DFT results

When orthorhombic In2 O5 Ti1 (space group No. 62) is calculated with HSEsol, the volume of the conventional unit cell (32 atoms) is 369.3 Å³ and the volume per atom is 11.54 Å³.

When tetragonal S1 Se3 Sn4 (space group No. 123) is calculated with SevenNet-l3i5 (machine-learned potential), the volume of the conventional unit cell is 216.6 Å³, the number of atoms in the cell is 8 and the volume per atom is 27.08 Å³.

We ran DFT-HSE06 on orthorhombic Ag2 Ge1 Se4 Si1 (space group No. 42) and found that its volume of the conventional unit cell is 804.8 Å³ and its number of formula units Z is 4.

We ran DFT-r2SCAN on tetragonal Cu1 Ga4 V2 (space group No. 127) and found that its volume of the conventional unit cell is 212.4 Å³ and its number of formula units Z is 2.

When AlSc3N4 (space group Pmmm) is calculated with DFT-PBEsol, the volume of the conventional unit cell is 84.43 Å³ and the number of atoms in the cell is 8.

We ran r2SCANh on monoclinic As1 Cu3 S2 Se2 (space group No. 5) and found that its volume of the conventional unit cell (Z = 2) is 313.8 Å³.

When orthorhombic Hf1 Pt3 Ti1 (space group No. 63) is calculated with DFT-r2SCAN, the volume of the conventional unit cell is 333.2 Å³, the number of formula units Z is 4 and the volume per atom is 16.66 Å³.

When PuSe (space group Pm-3m) is calculated with DFT (LDA), the volume of the conventional unit cell is 41.48 Å³, the number of atoms in the cell is 2 and the volume per atom is 20.74 Å³.

When CoTi2Si2 (space group P4/mbm) is calculated with DFT-r2SCAN, the volume of the conventional unit cell is 135.9 Å³ and the number of atoms in the cell is 10.

When trigonal N1 Sc1 Sn1 Ti1 (space group No. 164) is calculated with SCAN+rVV10, the volume of the conventional unit cell is 123.7 Å³, the number of formula units Z is 2 and the volume per atom is 15.47 Å³.

When monoclinic H6 I2 N2 Ni1 (space group No. 10) is calculated with r2SCAN+rVV10, the volume of the conventional unit cell is 153.1 Å³ and the number of atoms in the cell is 11.

When rhombohedral Hf1 Lu2 O6 Sr1 (space group No. 148) is calculated with LAK, the volume of the conventional unit cell (hexagonal axes, Z = 3) is 457.1 Å³.

We ran r2SCAN+rVV10 on trigonal Br5 Ca2 Ga1 Se1 (space group No. 156) and found that its volume of the conventional unit cell is 272.9 Å³ and its number of atoms in the cell is 9.

We ran r2SCAN+D3(BJ) on P2O3 (space group R3m) and found that its volume of the conventional unit cell (hexagonal axes) is 253.4 Å³, its number of formula units Z is 3 and its volume per atom is 16.90 Å³.

We ran rSCAN on cubic Al1 Li2 Pt1 (space group No. 216) and found that its volume of the conventional unit cell (Z = 4) is 219.2 Å³.

We ran DFT-PBEsol on TiNiSi (space group F-43m) and found that its volume of the conventional unit cell (12 atoms) is 167.9 Å³.